{"compound": "NdScO3 (neodymium scandium oxide)", "space_group": "Pnma, orthorhombic", "method": "AM05", "orientation-averaged shear modulus G [GPa]": 84.4, "isotropic modulus of elasticity E [GPa]": 217, "ν (polycrystalline)": 0.285, "elastic constant C11 [GPa]": 282, "elastic constant C12 [GPa]": 113, "elastic constant C13 [GPa]": 128}
{"compound": "AlLa", "space_group": "Pm-3m, cubic", "method": "DFT (r2SCAN)", "mean atomic volume [Å^3/atom]": 27.7}
{"compound": "Rh4SnSb3", "space_group": "Pm, monoclinic", "method": "DFT (r2SCAN)", "bulk modulus B [GPa]": 147}
{"compound": "In2AlPAs2", "space_group": "P3m1, trigonal", "method": "WC+SOC", "theoretical VBM–CBM gap [eV]": 0.19}
{"compound": "Nb2Cr3Si", "space_group": "R-3m, rhombohedral", "method": "DFT (r2SCAN)", "Nb-4d N(EF) per eV per Nb atom": 0.46, "Cr-3d N(EF) per eV per Cr atom": 0.47, "Si-3p N(EF) per eV per Si atom": 0.13}
{"compound": "MgNbFe4", "space_group": "F-43m, cubic", "method": "DFT (r2SCAN)", "magnetic moment [μ_B/atom]": 1.19}
{"compound": "UBr2Cl", "space_group": "Cmcm, orthorhombic", "method": "r2SCAN+rVV10", "dNN(U–Cl) [Å]": 2.77, "dNN(U–Br) [Å]": 3.04}
{"compound": "CsPrZnTe3", "space_group": "Cmcm, orthorhombic", "method": "r2SCAN+rVV10", "remark": "4f levels left out", "hull distance [meV atom⁻¹]": 0.0, "density [g/cm3]": 5.33, "ΔEf with SOC [eV per atom]": -1.294, "experimental value": "density = 5.379 g/cm³ (orthorhombic, 153 K, calculated from X-ray cell)"}